r2SCAN predicts that TmZn3P3 (space group P63/mmc) has an electron mass (in the ab plane) of 0.32 m_e and an electron mass (along c) of 7.1 m_e.